DFT results

r2SCAN run on LiSrEuTeO6 (space group Pc) finished: conventional cell volume = 247.2 Å³, number of formula units Z = 2, volume per atom = 12.36 Å³
r2SCAN+rVV10 run on hexagonal Ga2InAu2 (space group P63/mmc, No. 194) finished: unit cell volume = 198.3 Å³, number of atoms in the cell = 10
PBEsol run on orthorhombic Sn2V (space group Fddd, No. 70) finished: unit cell volume (48 atoms) = 988.3 Å³
r2SCAN+U run on brannerite Ti2PuO6 finished: conventional cell volume (Z = 2) = 223.2 Å³
r2SCAN+rVV10 run on monoclinic OsSb2O7 (space group P21/c, No. 14) finished: conventional cell volume = 446.8 Å³, number of formula units Z = 4, volume per atom = 11.17 Å³
r2SCAN+rVV10 run on monoclinic MnPO4 (space group C2/c, No. 15) finished: unit-cell volume = 258.5 Å³, number of formula units Z = 4
N12 run on tetragonal Sc2Sr3O5Te (space group P4/mmm, No. 123) finished: unit cell volume = 186.1 Å³, number of atoms in the cell = 11
SevenNet-l3i5 (machine-learned potential) run on trigonal Cd6S2SeTe3 (space group P3m1, No. 156) finished: unit cell volume (12 atoms) = 381.1 Å³
PBE run on orthorhombic SnGeSi2S8 (space group Imm2, No. 44) finished: unit cell volume = 503.4 Å³, number of formula units Z = 2
r2SCAN+rVV10 run on trigonal CrLiRb2Br6 (space group P-3m1, No. 164) finished: unit-cell volume = 289.0 Å³, number of formula units Z = 1
BEEF-vdW run on Ba2Au3Ga (space group Pmm2) finished: cell volume (Z = 1) = 178.2 Å³, volume per atom = 29.70 Å³
rVV10 run on SnPtS2Te2 (space group P3m1) (remark: doubtful: it relaxed to a cell whose proportions differ from the given one's by over 8%) finished: conventional cell volume = 153.7 Å³, number of atoms in the cell = 6
PBE run on tetragonal CrBi2O6 (space group I-42m, No. 121) finished: cell volume V = 275.7 Å³, number of atoms in the cell = 18, volume per atom = 15.32 Å³
r2SCAN run on Li2Mg2IrAuIn2 (space group P-4m2) finished: unit cell volume = 137.1 Å³, number of formula units Z = 1, volume per atom = 17.14 Å³
HSE06 run on cubic Al6CuRh (space group Fm-3m, No. 225) finished: volume of the conventional unit cell (Z = 4) = 470.5 Å³
MACE-MPA-0 (machine-learned potential) run on trigonal Cd2SeTe (space group P3m1, No. 156) finished: conventional cell volume = 134.0 Å³, number of formula units Z = 1